Computed values

Calculations on holes in Ba4Te3Se [Cmmm] with r2SCAN + spin-orbit coupling yield a S at carrier concentration 1e+18 cm⁻³ and T = 900 K of 665 μV K⁻¹, a S at carrier concentration 1e+19 cm⁻³ and T = 900 K of 467 μV K⁻¹, a S at carrier concentration 1e+20 cm⁻³ and T = 900 K of 276 μV K⁻¹ and a S at carrier concentration 1e+21 cm⁻³ and T = 900 K of 119 μV K⁻¹. Calculations on GaTi₃VSe₈ [R3m, #160] with r2SCAN meta-GGA yield a DOS-weighted average of E − EF over occupied V 3d states of -1.69 eV, a Se 4p orbital occupancy per atom of 4.5 and a DOS-weighted average of E − EF over occupied Se 4p states of -3.31 eV. With r2SCAN with HSE06 band edges, we obtain for N on S's site in Y3CuGeS7 [P63] (site 2b at 1/3 2/3 0.79) (remark: further charges may be stable) an E_ZPL (electron capture, initial charge 0) of 2.11 eV, a dFC (electron capture, initial charge state 0) of 0.38 eV, a mean phonon energy of the q → q − 1 electron-capture transition with q = 0 of 23 meV, a lower bound on the Huang–Rhys factor S for electron capture in charge state 0 of 16.5, a classical activation energy for non-radiative electron capture by a centre of charge 0 of 1.97 eV and a photoluminescence peak energy for radiative recombination of a conduction-band electron with the defect in charge state 0 of 1.73 eV. Calculations on the (111̄) V₇S₈ surface [C2/m, #12] with r2SCAN meta-GGA (remark: on the V side of (11−1), next to V) yield a dissociative adsorption barrier of gas-phase N₂ (r2SCAN) of 1.22 eV, a N₂ dissociation barrier relative to the adsorbed molecule at the r2SCAN level of 2.45 eV, an ETS(N₂ dissociation, r²SCAN) of 1.220 eV and a N₂ dissociated-state energy with the fragments next to each other (r2SCAN meta-GGA) of 0.05 eV.